| Compound | Space group | System | experiment | Functional | Remark | Result |
|---|---|---|---|---|---|---|
| YGe3(001)/CrSb(0001) | - | - | - | r2SCAN+rVV10 | - | W_sep 2.50 J m⁻²; shortest film–substrate distance 2.58 angstrom; contact potential 0.74 eV |
| RbYBeTe3 | Cmcm | - | - | r2SCAN+rVV10 | - | avg. Bader vol. (Rb) 29.1 Å³; avg. Bader vol. (Y) 15.9 Å³; avg. Bader vol. (Be) 3.6 Å³; avg. Bader vol. (Te) 49.5 Å³ |
| α-PbO2-type SnO2 | Pbcn | - | SnO2 (P42/mnm): formation enthalpy -137.8 kcal/mol, or -1.992 eV/atom (crystalline oxide) | DFT (r2SCAN) | - | formation enthalpy -1.9 eV per atom |
| chalcopyrite MgSnAs2 | - | - | - | r2SCAN+SOC | The undoped crystal's own electrons and holes change the coefficient by 10 μV/K or more up to 10¹⁸ per cm³ at 900 K, and the second set's often at heavier doping and lower temperature too. Those values hang on the gap, and on giving electrons and holes the same relaxation time. r2SCAN usually makes a gap too narrow. HSE06 gives these bands a gap of 1.25 eV | intrinsic S at 600 K -569 μV/K; intrinsic S at 900 K -364 μV/K |
| CsPbIrH6 | P3m1 | neutral vacancy on the cesium sublattice (V_Cs), 72-atom supercell | - | r2SCAN0 | doubtful | computed largest spacing between adjacent energy levels near the Fermi level 1.749 eV |
| CsKCa2Sb2 | P4mm | - | - | r2SCAN+rVV10 | - | energy above the convex hull 17 meV atom⁻¹; cohesive energy 2.94 eV per atom; calculated density 3.37 g/cc; formation enthalpy with spin-orbit coupling -0.992 eV per atom |
| CdZn3TeSe3 | Pm | - | - | DFT-PBEsol | - | electron effective mass 0.08 m₀ |
| amorphous Sb20Ge15Se65 | - | - | - | r2SCAN+rVV10 | a learned potential made the glass; its conductivities tend to be high | k_min(300 K) in the Cahill-Pohl model 0.26 W/m-K; high-temperature k_min from the Cahill model 0.26 W/m-K; v_L 2.18 km/s; transverse sound velocity v_t 1.22 km/s |
| CaYAl3O7 | P21 | - | - | DFT (r2SCAN) | - | valence-band separation E_v1 − E_v2 0.00 eV |
| NaBiCd2F8 | I4/mmm | - | - | DFT (r2SCAN) | - | Bi quadrupolar coupling magnitude 20.9 MHz; highest zero-field quadrupole resonance frequency of the Bi nuclei 3.48 MHz; electric field gradient (EFG) V_zz at cadmium nuclei 0.37 ×10²¹ V/m²; quadrupole asymmetry parameter for cadmium 0.00; electric field gradient (EFG) V_zz at fluorine nuclei -3.79 ×10²¹ V/m²; quadrupole asymmetry parameter for fluorine 0.34 |
| β-Al2TiO5 | Cmcm | P substituting for Al, 1 in 12 | - | r2SCAN+rVV10 | doubtful: the cell isn't fully relaxed | substitution energy E_sub 5.9 eV |
| Ag12AlSn3 | P4/mmm | - | - | DFT (r2SCAN) | - | reflectivity at 450 nm 59 %; reflectivity at 550 nm 72 %; reflectivity at 633 nm 85 %; reflectivity at 650 nm 86 % |
| wurtzite ZnO | P63mc | In on Zn's site next to a vacancy of Zn | - | hybrid DFT (HSE06) | - | pairing energy (Fermi level at the valence band maximum, energy cost of separating the pair) 0.14 eV; pairing energy (Fermi level in the middle of the gap, energy cost of separating the pair) 1.09 eV; pairing energy (Fermi level at the conduction band minimum, energy cost of separating the pair) 1.09 eV; pairing energy (neutral pair from neutral constituents, energy cost of separating the pair) 2.59 eV |
| Fe3GaN4 | I-42m | - | - | DFT (r2SCAN) | - | computed energy band gap 0.7 eV |
| MgTaN2 | P4/nmm | - | - | a learned potential, on a structure that the potential relaxed and DFT didn't | - | volume of the MLFF-optimized structure without DFT optimization 10.34 Å³ per atom; MLFF formation energy E_form of the MLFF-optimised structure without DFT re-optimisation -1.151 eV per atom; MLIP energy above competing phases (MLIP-relaxed structure, no DFT relaxation) 134 meV atom⁻¹ |
| cubic perovskite CsSrCl3 | - | - | - | r2SCAN+SOC | - | SO split-off energy 0.061 eV; hole-band spin splitting 0.00 meV; spin-splitting parameter α of the valence band 0.00 eV Å; spin splitting of the conduction band 0.00 meV; CB spin-splitting coefficient α 0.00 eV Å |
| Rb2PdBr4 | P4/mmm | - | - | r2SCAN+rVV10 | - | energy above the convex hull 0.0 meV atom⁻¹; cohesive energy 3.05 eV per atom; calculated density 3.94 g/cc |
| Cu2GaAlSe2S2 | C2 | nitrogen atom occupying a sulfur lattice site (N_S) | - | r2SCAN with HSE06 band edges | further charges may be stable | zero-phonon line for electron capture in charge state 0 1.71 eV; lattice reorganization energy λ (e⁻ capture, initial q = 0) 0.12 eV; vertical emission energy for radiative electron capture by the 0 state 1.58 eV; full width at half maximum of the emission band at 300 K for electron capture at charge 0 0.19 eV |
| Mg2Pt2H (010) surface | Cmce | - | - | DFT-PBEsol | - | workfunction 4.2 eV |
| Ba2Ta2TeO10 | Pbca | - | - | DFT (r2SCAN) | - | electron effective mass 1.40 m₀ |
| Ca2Os2SiGeC | Cm | - | - | SCAN+rVV10 | - | average volume per atom 17 Å³ per atom |
| CsLiNpS3 | Cmcm | - | - | r2SCAN+rVV10 | - | computed direct band gap 1.21 eV; computed band gap in the presence of spin-orbit coupling 1.06 eV |
| HfGeO4 | Cmmm | +3% biaxial strain in the (001) plane | - | DFT (r2SCAN) | - | lowest Γ-point phonon frequency excluding acoustic modes (imaginary reported as negative) 151.1 cm^-1 |
| Cs2Hg3I8·H2O | Cm | - | - | r2SCAN+rVV10 | - | shortest O–H distance 0.97 angstrom; shortest Hg–I distance 2.72 angstrom; shortest Cs–O distance 3.16 angstrom |